We ran r2SCAN+rVV10 on a (110)-oriented Ba<sub>3</sub>MgO surface (Pm-3m) (top layer half a plane of BaMgO, then 2 Ba) and found that its tensile surface stress averaged over directions is -0.1 N/m.
When a (001)-oriented Rh<sub>2</sub>WO<sub>6</sub> surface (P4<sub>2</sub>/mnm) (top layer Rh, then 2 O) is calculated with DFT (r2SCAN), the tensile surface stress averaged over directions is -0.1 N/m.